According to r²SCAN with HSE06 band edges, a Eu-on-In substitution in In$_6$WO$_{12}$ (space group #148) has a 0–0 transition energy for electron capture starting from charge state +1 of 2.59 eV, a relaxation energy for electron capture in charge state +1 of 0.56 eV, a mean phonon energy ħω for electron capture at q = +1 of 62 meV, a lower bound on the HR factor for electron capture at charge +1 of 9.0 and a photoluminescence peak energy for radiative recombination of a conduction-band electron with the defect in charge state +1 of 2.03 eV.